Task: estimate the r²SCAN result for Ca₂CuP (space group P2₁/m).
Answer: calculated E_g^dir 0.48 eV

Q: What does r²SCAN give for NaPtIrO₆ (space group P-31c)?
A: The magnetization M is 0.00 μB per atom.

Task: estimate the r2SCAN with HSE06 band edges result for an indium vacancy in In₆WO₁₂ (space group R-3) (growth conditions most conducive to defect formation).
Answer: formation energy E_f of the defect with charge +3 for a Fermi level at the top of the valence band 1.15 eV, formation energy E_f of the defect with charge +2 for a Fermi level at the top of the valence band 1.73 eV, formation energy E_f of the defect with charge +1 for a Fermi level at the top of the valence band 3.28 eV, formation energy E_f of the defect with charge 0 for a Fermi level at the top of the valence band 4.93 eV and formation energy E_f of the defect with charge -3 for a Fermi level at the top of the valence band 10.33 eV

Q: What does r²SCAN give for Ni3Pd5 (space group Cmmm)?
A: The mean Ni Bader volume is 11.0 Å3 and the mean Pd Bader volume is 15.0 Å3.